compound, symmetry, system, functional, result
MgBa2S2Cl2, #139, -, PET-OMat-S+D3(BJ) (machine-learned potential), lowest ω_opt(Γ) (< 0 if imaginary) 50.63 cm-1
TiPd7, Fm-3m, +1.5% biaxial strain in the (001) plane, GGA-PBEsol, lowest ω_opt(Γ) (< 0 if imaginary) 33.20 cm-1
TiSi3C4, P-4m2, at 8 GPa, GGA-PBEsol, "lowest ω_opt(Γ) (< 0 if imaginary) 170.5 cm-1; directionally averaged lattice thermal conductivity κ_L at 300 K 117.5 W m-1 K-1; κ_L (⊥ c, 300 K) 151.4 W m-1 K-1; lattice thermal conductivity in the c direction at 300 K 49.64 W m-1 K-1; directionally averaged lattice thermal conductivity at 300 K without isotope scattering 131.4 W m-1 K-1"
CoRu8, #139, -, PET-OMat-S (machine-learned potential), lowest ω_opt(Γ) (< 0 if imaginary) -188.0 cm-1
Ga2Al2As3Bi, #42, -, GGA-PBEsol, lowest ω_opt(Γ) (< 0 if imaginary) 59.55 cm-1; directionally averaged lattice thermal conductivity κ_L at 300 K 13.48 W m-1 K-1; directionally averaged lattice thermal conductivity at 300 K without isotope scattering 13.57 W m-1 K-1
InAg2Au3, #187, -, GGA-PBEsol, lowest ω_opt(Γ) (< 0 if imaginary) 32.17 cm-1
Mn2CaO8, #164, -, optB88-vdW, lowest ω_opt(Γ) (< 0 if imaginary) 63.07 cm-1
MoTa4Ti, #12, -1.5% uniaxial deformation along [100], PET-OMat-S (machine-learned potential), lowest ω_opt(Γ) (< 0 if imaginary) 99.46 cm-1
Ba2HfS2Se2, I4/mmm, -1.2% biaxial strain in the (001) plane, HSE06 hybrid DFT, lowest ω_opt(Γ) (< 0 if imaginary) 59.83 cm-1
Cu3Zr3SiGe2, #189, -, PET-OMat-S (machine-learned potential), lowest ω_opt(Γ) (< 0 if imaginary) 93.94 cm-1
SnPd5, #12, -, r2SCAN meta-GGA, lowest ω_opt(Γ) (< 0 if imaginary) 78.99 cm-1
CuRhTe4, #10, 2 GPa, r2SCAN meta-GGA, lowest ω_opt(Γ) (< 0 if imaginary) 66.10 cm-1